PdNiGeSi(1 0 0) slab (space group Pmn21, no. 31), 6.7 Å thick layer / r2SCAN / vacuum work function: 4.6 eV
Ni3PdB2(1 1 0) slab (space group Fmm2, no. 42), non-spin-polarized / r2SCAN / vacuum work function: 4.8 eV
Ti4Nb3Mo2(2 1 2) slab (space group P-1, no. 2) / r2SCAN / vacuum work function: 4.5 eV
Ba2F5(0 1 0) slab (space group Ibam, no. 72), top layer half a plane of F, then F and Ba / r2SCAN / vacuum work function: 8.1 eV
Sc2RuZn2 (space group I4/mmm), (101) surface, 9.4 Å film / PBEsol / vacuum work function: 3.2 eV
HfZr5Ru4 (space group P4/mmm), (110) surface, 4.6 Å film / r2SCAN / vacuum work function: 3.9 eV
Zr2PdAl, slab model of the (110) surface, about 11 Å thick, with silicon in place of the outermost aluminum / HSE06 / vacuum work function: 3.6 eV
TaFe4Al2(11-20) slab (space group R-3m, no. 166) / r2SCAN / vacuum work function: 4.7 eV
Er2Fe3Al(0001) slab (space group R-3m, no. 166) / r2SCAN / vacuum work function: 3.2 eV
CoPt5Ni6(0 0 1) slab (space group Immm, no. 71), 16.8 Å thick layer / PBEsol / vacuum work function: 5.4 eV
Co2Sn13(1 0 0) slab (space group P-1, no. 2), non-spin-polarized / r2SCAN / vacuum work function: 4.2 eV
Sc3Se2S2(0 0 1) slab (space group C2/m, no. 12), top layer Se, then Sc / r2SCAN / vacuum work function: 4.3 eV
YRuSi (space group P4/nmm), (100) surface, 14.6 Å film / HISS / vacuum work function: 3.7 eV
CuS2 (copper disulfide) (space group R-3m, no. 166), (10-10) slab, 8.4 Å thick layer / HISS (remark: doubtful: the cells may differ in a second way, such as a distortion that only some of them made, so their differences needn't come from the stated change) / vacuum work function: 6.0 eV
layered perovskite Sr2MoO4(0 0 1) slab, top layer O, then Sr / r2SCAN / vacuum work function: 1.7 eV
LaMnCoSi2(1 0 1) slab (space group I-4m2, no. 119), top layer Si, then Mn / r2SCAN / vacuum work function: 4.7 eV
Ta2Mo5(20-25) slab (space group R-3m, no. 166) / r2SCAN / vacuum work function: 3.9 eV
Mn2Al5(11-20) slab (space group P63/mmc, no. 194) / r2SCAN / vacuum work function: 4.1 eV
Mg4Ir2B3(1 1 0) slab (space group C2/m, no. 12) / r2SCAN / vacuum work function: 3.1 eV
ZrNbSi(1 1 0) slab (space group Pnma, no. 62) / r2SCAN / vacuum work function: 3.8 eV
Sr2Bi2O7 (space group Imma), (001) surface, ending in half a plane of O over half a plane of Sr2Bi2, half a plane of O and O / r2SCAN / vacuum work function: 5.6 eV
Dy2Ni3Ga5(0 0 1) slab (space group Ibam, no. 72) / r2SCAN / vacuum work function: 4.2 eV
Sc2Cu2Bi(1 0 1) slab (space group P4/mbm, no. 127), 6.7 Å thick layer / LDA / vacuum work function: 3.0 eV
LaCuAl3 (space group I4mm), (101) surface, ending in half a plane of La over Al and Al / r2SCAN / vacuum work function: 3.0 eV
Nb3S5 (space group P1), (001) surface, ending in Nb over S / r2SCAN / vacuum work function: 4.5 eV
ScNiSn, slab model of the (100) surface, about 10 Å thick, with germanium in place of the outermost tin / HSE06 / vacuum work function: 4.4 eV
PdP3 (palladium triphosphide) (space group Im-3, no. 204), (2 1 1) slab, top layer P, then P and 2 Pd / r2SCAN / vacuum work function: 4.7 eV
Nb3B4(0 1 1) slab (space group Immm, no. 71), top layer half a plane of Nb, then Nb and Nb / r2SCAN / vacuum work function: 4.0 eV; vs observed: Nb3B4 (Immm): work function 3.89 eV (298 K)
MgCd3 (space group Pm-3m), (211) surface / r2SCAN / vacuum work function: 3.9 eV
La4GeN2(1 3 0) slab (space group Cmcm, no. 63) / r2SCAN / vacuum work function: 2.5 eV
Gd2Co2Al(0 1 3) slab (space group Immm, no. 71) / r2SCAN / vacuum work function: 3.5 eV
half-Heusler TiFeSb(1 1 0) slab, top layer TiFeSb, then TiFeSb / r2SCAN / vacuum work function: 4.1 eV